DFT results

Calculations on La2Pd3Sb in P63/mmc with r²SCAN yield an electrons per atom (filled shells, La 5d) of 1.9, a band centre from the Fermi level (filled shells, La 5d) of -2.56 eV, an electrons per atom (filled shells, La 4f) of 0.2, a band centre from the Fermi level (filled shells, La 4f) of -1.97 eV, an electrons per atom (filled shells, Pd 4d) of 9.3 and a band centre from the Fermi level (filled shells, Pd 4d) of -2.93 eV. Calculations on Ag₂AuF in R3m with r²SCAN yield a field gradient Vzz (F) of 6.28 ×10²¹ V/m² and a field gradient's asymmetry (F) of 0.00. With HSE06, we obtain for Cl₈Fe₂PdRb in C2/m a computed band gap of 1.54 eV. Calculations on CuF₆Ga in R3̄ with r²SCAN yield a volume of 11.1 Å³ per atom. Calculations on Mg5MnPt6 in Immm with r²SCAN yield an elastic constant (C44) of 89.0 GPa, an elastic constant (C55) of 87.3 GPa and an elastic constant (C66) of 88.7 GPa. Calculations on CdCu₃O₁₂Ti₄ in Im3̄ with r2SCAN+U yield a mean Bader charge (Cu) of 1.23 e, a mean Bader charge (Cd) of 1.38 e, a mean Bader charge (Ti) of 2.41 e and a mean Bader charge (O) of -1.22 e. When BN (h-BN, P63/mmc) is measured, the thermal conductivity is 602 W/(m K) (in the basal plane, 298 K, trilayer, uncertainty 247). When BN (zincblende, F-43m) is measured, the thermal conductivity is 7.4 W/(cm K). Calculations on r-BN in R3m with r2SCAN+rVV10 yield a lowest optical phonon at the zone centre (negative if imaginary) of 761.8 cm⁻¹, a mean lattice thermal conductivity at 300 K of 241.2 W/(m K), a lattice thermal conductivity across the c axis at 300 K of 357.8 W/(m K) and a mean lattice thermal conductivity at 300 K with a single isotope of each element of 304.8 W/(m K). Calculations on GeLaSi in Imma with r²SCAN yield an interband ε2 (0.5 eV) of 66, an interband ε2 (0.75 eV) of 51, an interband ε2 (1 eV) of 39, an interband ε2 (1.25 eV) of 29, an interband ε2 (1.5 eV) of 24 and an interband ε2 (2 eV) of 16. With r²SCAN, we obtain for AlGe₂La in Cmcm a quadrupole coupling size (Al) of 2.86 MHz and a highest NQR line (Al) of 0.857 MHz. Calculations on the 119Sn nuclear gamma resonance (NGR) spectrum of La₃Rh₂Sn₇ in Cmmm with r²SCAN yield a mean isomer shift against CaSnO3 or SnO2 of 2.04 mm/s. Calculations on Ga₈La₃Pd₃ in Immm with r²SCAN yield a mean interband ε2 from 800 to 2500 nm of 31. Calculations on MoPd₉Ta₂ in P4/mmm with r²SCAN yield a density of states within about 0.4 eV of the Fermi level of 0.636 states/eV per atom and a spin polarisation near the Fermi level of 40.21 %.